1. Ga₂AgAsSe₂ (I-4m2, tetragonal), Ni at the Ga position (Ni_Ga): r2SCAN+rVV10 with HSE06 band edges zero phonon line (electron capture at charge 0) 0.55 eV, relaxation energy (electron capture at charge 0) 0.14 eV, mean phonon energy (electron capture at charge 0) 22 meV, lower bound on the Huang Rhys factor (electron capture at charge 0) 6.5, classical barrier to nonradiative capture (electron capture at charge 0) 0.30 eV, emission peak if radiative (electron capture at charge 0) 0.41 eV